NaCeTe$_{2}$ [R$\bar{3}$m] by r2SCAN+rVV10 shifted to the HSE06 gap => refractive index extrapolated to infinite wavelength 2.41, high-frequency dielectric constant 5.82, n at 589 nm 2.59, zero-frequency electronic birefringence Δn(0) 0.126, birefringence at 589 nm 0.173, direct absorption edge (α = 1 μm⁻¹) 2.37 eV